Simulation summary

r2SCAN gives Sr4MgFe2O6S2 [P-4m2] (at 300 K) a frequency at 50% cumulative lattice thermal conductivity for 100 nm grains of 88 cm^-1 and a frequency at 90% cumulative lattice thermal conductivity for 100 nm grains of 326 cm^-1.
r2SCAN predicts that Cs3AsO4 [Pnma, #62] has a Cs RMS displacement per axis at 0 K of 0.048 angstrom, an As RMS displacement per axis at 0 K of 0.042 angstrom and an O RMS displacement per axis at 0 K of 0.076 angstrom.